First-principles data

[PET-OMAD-S (machine-learned potential)] GaYN2 (space group P-4m2): single-crystal elastic constant C44 = 13.71 GPa, Poisson's ratio (Voigt–Reuss–Hill average) = 0.397, longitudinal wave velocity of the polycrystalline aggregate = 5.726 km s⁻¹, transverse sound velocity v_t of the polycrystalline aggregate = 2.367 km s⁻¹, θ_D from the mean sound velocity = 327.5 K